With r²SCAN, we obtain for the (1 -1 0) facet of AsBi3O6 (No. 2) a surface ionization energy of 5.40 eV.